Computed values

NiPt (Pmmn)
functional: r²SCAN
average Bader volume of Ni: 10.4 Å3
average Bader volume of Pt: 16.0 Å3

CsNaBi (P-1)
functional: r²SCAN+rVV10
average Bader volume of Cs: 46.3 Å3
average Bader volume of Na: 11.5 Å3
average Bader volume of Bi: 67.9 Å3

C₁₂H₃₂Se₂Si₄ (P1̄)
functional: r²SCAN+rVV10
average Bader volume of Si: 8.8 Å3
average Bader volume of C: 14.0 Å3
average Bader volume of H: 7.2 Å3
average Bader volume of Se: 29.8 Å3

CaAgAs (P-62m)
functional: r²SCAN
average Bader volume of Ca: 13.8 Å3
average Bader volume of Ag: 21.8 Å3
average Bader volume of As: 28.6 Å3